Simulation summary

r²SCAN run on (101) Pt₂LaSi₂ surface in P4/nmm, outermost layer half a plane of La, subsurface PtSi finished: surface energy = 1.40 J/m²
r²SCAN run on PdF₄ in P2₁2₁2₁ finished: electron density of states mass = 7.0 m_e, effective density of conduction states at 300 K = 4.7e+20 per cm³, distance to the next conduction band = 0.00 eV, hole mass = 7.3 m_e, hole density of states mass = 7.0 m_e, effective density of valence states at 300 K = 4.7e+20 per cm³
r²SCAN+rVV10 run on Fm3̄m CaTe(100)/P4mm BaTiO₃(100) interface finished: work of separation = 0.661 J/m², shortest distance across = 2.39 Å, interface dipole = 0.335 eV
r²SCAN run on ZnN₆ in C2 finished: distance to the next valence band = 0.17 eV
r²SCAN run on monazite-type LaAsO₄ in P2₁/c finished: shear modulus = 47.1 GPa, Young's modulus = 123 GPa, Poisson ratio = 0.31, density = 5.53 g/cm³, hydrostatic bulk modulus = 106 GPa, universal anisotropy index = 0.51
r²SCAN+rVV10 run on Fddd TiSi2(111) on I41/a HfGeO4(103) finished: shortest distance across = 1.71 Å, interface dipole = 0.07 eV
HSE12s run on (100) ordered AgTe₀.₅S₀.₅ surface in Cmc2₁, film thickness 6.7 Å (remark: doubtful: this k-mesh is coarse for a metal) finished: surface ionization energy = 5.28 eV
r²SCAN run on Mn₂V₄C₃ in P4/mmm finished: density = 6.16 g/cm³, cohesive energy = 5.76 eV/atom, states at Fermi level = 0.596 per eV per atom